Within r²SCAN+U, CrGaTeO6 [P42nm] is found to have a gap slope with pressure of 27.5 meV/GPa, a calculated gap slope with log volume of -5.94 eV, a calculated least direct gap slope with log volume of -6.15 eV, a log moment slope with log volume of 0.14 and a hydrostatic bulk modulus of 216 GPa.

Mo(111) on CaGa4O7(20-1) was studied in r²SCAN+rVV10 with HSE06 band edges (remark: this method failed a lab check: a barrier's change between two metals on one substrate), where its electron barrier equals 0.71 eV and its hole barrier equals 3.78 eV.

Within r2SCAN, Pt2CoCr [P4/mmm] is found to have a mean phonon frequency (Cr) of 215 cm-1, a mean phonon frequency (Co) of 189 cm-1 and a mean phonon frequency (Pt) of 123 cm-1.

Within revTPSS, NiTiTb [P4/nmm] (remark: 4f moments left out) is found to have a net magnetic moment of 0.00 μB per atom.

MgZr3As4 [Cmmm] was studied in r2SCAN, where its states at the Fermi level equals 0.40 per eV per atom.

Within r²SCAN+U, Ba4Mn3O10B [Amm2] is found to have an electrons per atom (filled shells, O 2p) of 5.2 and a band centre from the valence band top (filled shells, O 2p) of -2.44 eV.

Y5Au2In [I4/mcm] was studied in r2SCAN, where its density equals 7.34 g/cm³.

ZnPd2Sc3 [P4/mmm] was studied in HISS, where its volume equals 18.3 Å³ per atom.

Within r²SCAN+rVV10, an orthorhombic GeS(100) slab (Ge-terminated, with S beneath) is found to have a cleavage energy of 31.6 meV/Å² and a tensile surface stress averaged over directions of 0.0 N/m.

Within r2SCAN, Al3Ho2Si2 [C2/m] is found to have an interband ε2 (0.5 eV) of 34, an interband ε2 (0.75 eV) of 33, an interband ε2 (1 eV) of 32, an interband ε2 (1.25 eV) of 30, an interband ε2 (1.5 eV) of 29 and an interband ε2 (2 eV) of 28.

Within HSE06, Zn3La3SiGe2 [R32] is found to have a volume of 23.1 Å³ per atom.

Within r2SCAN, Cr8Fe2NiCuS16 [R3m] is found to have an other spins edge below the valence band top of 0.12 eV and an other spins edge above the conduction band bottom of 0.66 eV.

Within optB88-vdW, a GaNiZr4(100) slab [I422] (13.3 Å thick film) is found to have a density of states within about 0.2 eV of the Fermi level of 1.248 states/eV per atom.

Within PET-OMAD-S+D3(BJ) (machine-learned potential), ZnLi2I4 [Cmmm] is found to have a shear modulus (Hill average) of 17.56 GPa, a Young's modulus (Hill average) of 42.54 GPa, a Poisson's ratio (Hill average) of 0.211, a longitudinal speed of sound in a polycrystal of 2.998 km/s, a transverse speed of sound in a polycrystal of 1.814 km/s and an elastic Debye temperature of 201.3 K.

Rb2SF4Cl2 [I4/m] was studied in PBEsol (remark: doubtful), where its mean electron effective mass equals 1.82 electron masses.

Within SG4, a neutral Ca vacancy in Ca3Ir4Ge4 [I-43m] (33-atom cell) is found to have a density of states within about 0.4 eV of the Fermi level of 0.446 states/eV per atom.

Within r²SCAN shifted to the HSE06 gap, Li2CuPdO4 [P2/m] is found to have a calculated onset above band gap of 0.40 eV, an onset of direct absorption at 10 per μm of 3.09 eV, a direct absorption at 589 nm of 0.00 per μm and an efficiency of an ideal solar cell 0.5 μm thick by direct absorption of 9.6 %.

Ag6SnBi [Pmm2] was studied in r2SCAN, where its bulk modulus equals 82 GPa.

KBrCl3 [P1] was studied in r²SCAN+rVV10, where its distance to the next valence band equals 0.03 eV.

A S-on-Cd antisite (SCd) in ordered Mg0.25Cd0.75S [P-43m] was studied in HSE06, where its transition level above valence band (+2/+1) equals 0.25 eV, its transition level below conduction band (+2/+1) equals 2.44 eV, its transition level above valence band (+1/0) equals 1.00 eV, its transition level below conduction band (+1/0) equals 1.70 eV, its transition level above valence band (0/-1) equals 1.88 eV and its transition level below conduction band (0/-1) equals 0.82 eV.

Within r²SCAN+D3(BJ), PdO2F2 [P-1] (+2.4% biaxial strain in (100), no Poisson relaxation) (remark: doubtful) is found to have a hole mass (harmonic mean over directions) of 3.410 m_e.

Within r2SCAN, the (100) surface of Nb3In [Pm-3n] is found to have a work function of 3.92 eV.

Within r²SCAN+U+rVV10, Mn3Rb6Cl14 [P3] is found to have a mean field temperature of 5.5 K and a Curie Weiss temperature of 3.1 K.

Within r²SCAN+rVV10, a CdCs3Cl5(110) slab [I4/mcm] (Cs2Cl2-terminated, with CsCl2 beneath, from the bulk band edges) is found to have a surface ionization energy of 6.30 eV.